Computed values

Task: estimate the r2SCAN result for In4GaAsSb4 [Imm2] (-2.4% biaxial strain in the (001) plane).
Answer: strain energy E_s 8.602 meV/atom and average in-plane normal stress (+ tensile, − compressive) -1.811 GPa